Task: estimate the r2SCAN shifted to the HSE06 gap result for FrLiZnS<sub>2</sub> [I-4m2].
Answer: energy at which direct absorption first reaches 1 per micrometre 3.46 eV, theoretical optical absorption onset relative to E<sub>g</sub> 0.02 eV, energy at which direct absorption first reaches 10 per micrometre 4.32 eV, direct absorption coefficient at 589 nm 0.00 per μm and ideal PCE at 0.5 μm absorber thickness (direct transitions only) 1.4 %